Calculated properties

| crystal | space group | system | theory | remark | result |
|---|---|---|---|---|---|
| BaAl₂S₂Se₂ | #66 | - | PET-OMAD-S (machine-learned potential) | - | volume per atom 26.7 Å^3/atom |
| GeSb₄S₇ | #11 | Ge_{Sb}, crystallographic site 2e, x/a = 0.85, y/b = 0.25, z/c = 0.45 | r²SCAN+rVV10 with HSE06 band edges | further charges may be stable | (+/−) CTL above the VBM 0.13 eV; (+/−) CTL below the CBM 1.50 eV |
| K₂CdGeS₄ | #121 | - | r²SCAN+rVV10 | - | bulk modulus B 31 GPa |
| CaMg₂Ag₂ | #139 | - | r2SCAN | - | bare conduction-electron plasma energy Ep 6.28 eV; minimum Drude plasma frequency over polarization directions 6.07 eV; lowest volume plasmon energy Ep 9.38 eV; plasmonic quality factor −ε1/ε2 at 633 nm 3.0; opaque-surface solar absorptance α_sol 16 %; luminous transmittance of a 10 nm thick film 45 % |
| Rh2PdAuNi4Ge4 | I4mm | +1.6% biaxial strain in the (001) plane | PBEsol | - | lowest optical phonon frequency at Γ (imaginary shown as negative) 64.43 cm^-1 |
| YIr₂GaB | #63 | - | r2SCAN | - | Vzz(B) -2.28 ×10²¹ V/m²; EFG asymmetry (B) 0.11; B NQCC (absolute value) 2.24 MHz; highest NQR transition frequency for B 1.12 MHz |
| MgCdSe₂ | #115 | - | MS0 | - | me* 0.18 m₀ |
| Ni₂P on top of SiGe(110) | - | - | r2SCAN | - | specific interface energy γi 0.60 J/m^2 |